DFT results

At the r²SCAN level, CoFe8 [I4/mmm] shows a lowest optical phonon at the zone centre (negative if imaginary) of 198.6 cm⁻¹.

At the HSE06 level, interstitial K in amorphous Al2SiO5 (mean over sites) (remark: this method failed its lab check; a learned potential made the glass; HSE06 spreads holes too much in silica; the carrier often lies away from the defect) shows a transition level above valence band (+1/0) of 5.31 eV and a transition level below conduction band (+1/0) of 0.43 eV.